CuAg3, (110) film, approximately 8 Å thick, {100} in cubic notation, with gold replacing the outermost silver
functional: HSE12s
remark: doubtful
density of states within about 0.2 eV of the Fermi level: 0.298 states/eV per atom

Al3Pd2RhY2La [Amm2], uniaxial strain ε = +3% along [001]
functional: r2SCAN+rVV10
density of states within about 0.2 eV of the Fermi level: 0.642 states/eV per atom

hexagonal close-packed Lu
functional: MS2
density of states within about 0.2 eV of the Fermi level: 1.664 states/eV per atom
mean Fermi velocity: 3.000 10⁵ m/s

Mn8Sn [I4/mmm]
functional: GGA-PBEsol
density of states within about 0.2 eV of the Fermi level: 1.144 states/eV per atom
shear modulus (Hill average): 113.4 GPa
Young's modulus (Hill average): 295.3 GPa
elastic constant C11: 391.3 GPa
elastic constant C12: 153.3 GPa
elastic constant C13: 201.1 GPa

Cu2GeS3 [Imm2], (001) plane strained biaxially by +1.5%
functional: r²SCAN
density of states within about 0.2 eV of the Fermi level: 0.075 states/eV per atom

RuSi [Pnma]
functional: optB88-vdW
density of states within about 0.2 eV of the Fermi level: 0.718 states/eV per atom

NiSrSi2 [R-3m]
functional: r²SCAN
density of states within about 0.2 eV of the Fermi level: 0.298 states/eV per atom
mean Fermi velocity: 6.521 10⁵ m/s
Drude plasma energy (mean over directions): 4.497 eV
Drude plasma energy (in the basal plane): 4.993 eV
Drude plasma energy (along c): 3.286 eV
resistivity times mean free path, ρλ (mean over directions): 17.87 10⁻¹⁶ Ω m²

Fe2Si [P-3m1]
functional: DFT-LDA
density of states within about 0.2 eV of the Fermi level: 0.692 states/eV per atom
spin polarisation near the Fermi level: 31.76 %
largest spin moment on one atom: 2.358 μB

Al8Si [I4/mmm], (101) surface, 14.4 Å film
functional: r²SCAN
remark: doubtful
density of states within about 0.2 eV of the Fermi level: 0.437 states/eV per atom

MoW5 [C2/m], (100) plane strained biaxially by +3.6%
functional: optB88-vdW
density of states within about 0.2 eV of the Fermi level: 0.543 states/eV per atom

GaRe2C [P63/mmc]
functional: r2SCAN-L
density of states within about 0.2 eV of the Fermi level: 0.817 states/eV per atom

InNbCN [P-6m2]
functional: vdW-DF3-opt2
density of states within about 0.2 eV of the Fermi level: 0.611 states/eV per atom

AlNiCrTi [F-43m], uniaxial strain ε = -1.2% along [001]
functional: GGA-PBEsol
density of states within about 0.2 eV of the Fermi level: 1.455 states/eV per atom
mean Fermi velocity: 1.232 10⁵ m/s
spin polarisation near the Fermi level: -78.18 %
largest spin moment on one atom: 1.028 μB
energy relative to the unstrained cell: 0.409 meV/atom
uniaxial stress, positive in tension: -1.124 GPa

ZnRu2V [P4/mmm]
functional: SCAN+rVV10
density of states within about 0.2 eV of the Fermi level: 0.629 states/eV per atom
mean Fermi velocity: 3.722 10⁵ m/s

Cu4AuSr [P-6m2]
functional: r²SCAN
density of states within about 0.2 eV of the Fermi level: 0.415 states/eV per atom

NbHf [Cmmm]
functional: r²SCAN
density of states within about 0.2 eV of the Fermi level: 1.543 states/eV per atom
mean Fermi velocity: 4.246 10⁵ m/s

NbSi2O6 [P-31m]
functional: PBEsol+SOC
density of states within about 0.2 eV of the Fermi level: 0.580 states/eV per atom

Ag2Al [C2/c], on the lattice of Ag2In
functional: GGA-PBEsol
density of states within about 0.2 eV of the Fermi level: 0.330 states/eV per atom
Drude plasma energy (mean over directions): 7.481 eV
resistivity times mean free path, ρλ (mean over directions): 10.13 10⁻¹⁶ Ω m²

TaN [P-62m], uniaxial strain ε = +2% along [1-100]
functional: GGA-PBEsol
remark: doubtful: the average over energy may be far from the value at the Fermi level itself, and can even change the other way
density of states within about 0.2 eV of the Fermi level: 0.102 states/eV per atom

CaLi2AsP [I4mm]
functional: WC
density of states within about 0.2 eV of the Fermi level: 0.160 states/eV per atom

Sn6Au3Pd [P3m1], (0001) plane strained biaxially by -0.8%
functional: TASK
remark: doubtful: the average over energy may be far from the value at the Fermi level itself, and can even change the other way
density of states within about 0.2 eV of the Fermi level: 0.368 states/eV per atom

Zn3Au2Pt [P4/mmm], at the lattice parameters of NiAu2Zn3
functional: r²SCAN
density of states within about 0.2 eV of the Fermi level: 0.294 states/eV per atom

Mo3Ir [Pm-3n], +2% uniaxial strain along [111], other dimensions held
functional: mBEEF
density of states within about 0.2 eV of the Fermi level: 1.054 states/eV per atom
energy relative to the unstrained cell: 7.099 meV/atom
uniaxial stress, positive in tension: 8.289 GPa

Cd6W [Fm-3m]
functional: OFR2
density of states within about 0.2 eV of the Fermi level: 0.583 states/eV per atom

NiIn2 [I4/mcm], on the lattice of IrIn2
functional: LDA (VWN)
density of states within about 0.2 eV of the Fermi level: 0.480 states/eV per atom

IrFe5 [P4/mmm]
functional: SCAN
density of states within about 0.2 eV of the Fermi level: 0.662 states/eV per atom
spin polarisation near the Fermi level: 12.38 %
largest spin moment on one atom: 2.918 μB

Ga5NiSc6(0 1 0) surface [Cmmm], film thickness 13.9 Å
functional: BEEF-vdW
density of states within about 0.2 eV of the Fermi level: 0.687 states/eV per atom

Hf2C [P-3m1], at the lattice parameters of Ta2C
functional: LAK
density of states within about 0.2 eV of the Fermi level: 0.463 states/eV per atom
mean Fermi velocity: 4.058 10⁵ m/s

TaCo4Ga3 [I4/mmm]
functional: rSCAN
density of states within about 0.2 eV of the Fermi level: 0.278 states/eV per atom
spin polarisation near the Fermi level: 19.71 %
largest spin moment on one atom: 0.805 μB

Al3CoSc2(10-10) surface [P63/mmc], film thickness 9.1 Å
functional: GGA-PBEsol
density of states within about 0.2 eV of the Fermi level: 0.702 states/eV per atom

Cu2Pt3Ba [P6/mmm], uniaxial strain ε = -2.4% along [0001]
functional: r2SCAN+SOC
density of states within about 0.2 eV of the Fermi level: 0.532 states/eV per atom
energy relative to the unstrained cell: 5.993 meV/atom
uniaxial stress, positive in tension: -4.119 GPa

Nb4N5(1 0 0) surface [I4/m], film thickness 6.8 Å
functional: GGA-PBEsol
density of states within about 0.2 eV of the Fermi level: 0.309 states/eV per atom